Zr2TeSe2 [Immm] by r2SCAN+rVV10 -> interband ε2 (3 eV) 7.3, interband ε2 (5 eV) 7.7
MgPd3Ga [Cmcm] by r²SCAN -> interband ε2 (3 eV) 7.7, interband ε2 (5 eV) 6.0
Sc2ZrNi4Ge2Si2 [Immm] by r²SCAN -> interband ε2 (3 eV) 13, interband ε2 (5 eV) 10
HfZr2Ni [Cmcm] by r²SCAN -> interband ε2 (3 eV) 15, interband ε2 (5 eV) 8.9